Computed values

Crystal  Space group  Case  Functional  Remark  Result
zincblende SZn  F$\bar{4}$3m, no. 216  As interstitial migration, charge state -1  hybrid DFT (HSE06)  -  migration barrier (in all three dimensions) 0.58 eV
GaP (gallium phosphide)  -  Mn interstitial migration, charge state +2, unpaired electrons: 5  hybrid DFT (HSE06)  -  migration barrier (in all three dimensions) 0.96 eV
β-Ga$_{2}$O$_{3}$  -  In interstitial migration, charge state +3  RPA+ on HSE06's orbitals  In r2SCAN a form with the displaced host atom further from the guest, or the host further rearranged, lies up to 0.2 eV below the lowest compact form; this method missed its lab check  migration barrier (along [0 1 0]) 1.01 eV
H-type La$_{2}$O$_{7}$Si$_{2}$  -  La vacancy diffusion, ion charge: 3, path: the easiest  HSE06 on a learned potential's paths  -  migration barrier 2.76 eV
AlN (aluminum nitride)  -  Br interstitial migration, charge state -1  DFT (r2SCAN)  r2SCAN's barrier changed by +0.30 eV from the smaller supercell to the larger, so it may not be converged in the cell's size  migration barrier (within the (0 0 1) plane) 1.24 eV; upper bound on the migration barrier (in all three dimensions) 2.02 eV
ordered ferroelectric Hf$_{0.5}$Zr$_{0.5}$O$_{2}$  Pc, no. 7  Pd interstitial migration, charge state 0  hybrid DFT (HSE06)  -  migration barrier (along [1 0 0]) 0.88 eV
Ti5Ge3  P63/mcm  Ti migration by the vacancy mechanism, path: the easiest  r2SCAN on a learned potential's paths  -  migration barrier 1.71 eV
InGaAs2  -  S migration by the interstitial mechanism, ordered zinc-blende, charge 0  RPA+ on r2SCAN's orbitals  -  migration barrier (within the (0 0 1) plane) 0.89 eV
hexagonal La$_{2}$O$_{3}$  P$\bar{3}$m1, no. 164  He interstitial migration, charge state 0  hybrid DFT (HSE06)  The lowest form's or the saddle's largest moves, in the smaller cell and then in HSE06, add up to over 0.8 Å, so HSE06's value is less sure  migration barrier (within the (0 0 1) plane) 1.06 eV
Si  Fd-3m  As migration by the interstitial mechanism, diamond-cubic, charge -1  DFT (r2SCAN)  -  migration barrier (in all three dimensions) 0.61 eV
bixbyite O$_{3}$Sc$_{2}$  -  O vacancy diffusion, ion charge: -2, path: the easiest  r2SCAN on a learned potential's paths  -  migration barrier 0.97 eV
InP (indium phosphide)  -  Ru interstitial migration, charge state 0, unpaired electrons: 2  hybrid DFT (HSE06)  -  migration barrier (in all three dimensions) 0.49 eV
monoclinic HfO$_{2}$  P2$_{1}$/c, no. 14  Li interstitial migration, charge state +1  hybrid DFT (HSE06)  -  migration barrier (within the (1 0 0) plane) 1.20 eV
ZnO  -  Ga migration by the interstitial mechanism, wurtzite, charge +3  hybrid DFT (HSE06)  In r2SCAN a form with the displaced host atom further from the guest, or the host further rearranged, lies up to 0.3 eV below the lowest compact form; this method missed its lab check  migration barrier (within the (0 0 1) plane) 1.40 eV
α-quartz GeO$_{2}$  P3$_{1}$21, no. 152  migration of the $\mathrm{C_{O}}$–$\mathrm{v_{O}}$ pair, charge state -2  hybrid DFT (HSE06)  -  migration barrier (along [0 0 1]) 3.01 eV; top of the highest hop in which the guest moves 2.69 eV
rhombohedral AlLaO$_{3}$  -  Ag interstitial migration, charge state +2, unpaired electrons: 1  hybrid DFT (HSE06)  this method missed its lab check  migration barrier (in all three dimensions) 1.73 eV
3C-CSi  F$\bar{4}$3m, no. 216  migration of the $\mathrm{N_{Si}}$–$\mathrm{v_{Si}}$ pair, charge state +1, unpaired electrons: 2  DFT (r2SCAN)  In r2SCAN a form with the empty site further from the guest, or the host further rearranged, lies up to 0.4 eV below the lowest compact form; In r2SCAN the search met a form with two or more host atoms on other elements' sites, 6.0 eV under the path's top; The r2SCAN search in 128 sites also met a path whose top is at only about 4.5 eV  migration barrier (in all three dimensions) 5.71 eV; top of the highest hop in which the guest moves 5.64 eV
Ba$_{12}$RhPd$_{5}$ intermetallic  C2/m, no. 12  Ba interstitial migration, path: the easiest  r2SCAN+rVV10 on a learned potential's paths  -  migration barrier 0.49 eV
LaMoO$_{4}$ (lanthanum molybdenum oxide)  C2/c, no. 15  La vacancy diffusion, ion charge: 3, path: the easiest  r2SCAN+U on a learned potential's paths  -  migration barrier 2.05 eV
Cu2O  Pn-3m  Ga migration by the interstitial mechanism, cuprite, charge +1  hybrid DFT (HSE06)  -  migration barrier (in all three dimensions) 0.64 eV
diamond-cubic C  Fd$\bar{3}$m, no. 227  K interstitial migration, charge state +1  hybrid DFT (HSE06)  -  migration barrier (in all three dimensions) 2.62 eV
SrTiO3  -  F migration by the interstitial mechanism, tetragonal, charge -1  DFT (r2SCAN)  this method missed its lab check  migration barrier (within the (1 1 0) plane) 0.92 eV
Ge  -  Sn interstitial migration, charge state 0  hybrid DFT (HSE06)  The lowest form's or the saddle's largest moves, in the smaller cell and then in HSE06, add up to over 0.8 Å, so HSE06's value is less sure  migration barrier (in all three dimensions) 0.99 eV
rutile O$_{2}$Ti  -  Cl interstitial migration, charge state -1  hybrid DFT (HSE06)  r2SCAN's barrier changed by +0.42 eV from the smaller supercell to the larger, so it may not be converged in the cell's size; In r2SCAN another form that isn't compact lies up to 0.5 eV below the one that the barrier counts from; r2SCAN's value in the smaller cell, where this and the later corrections are taken, differs from the larger cell's by 0.29 eV; this method missed its lab check  migration barrier (in all three dimensions) 1.44 eV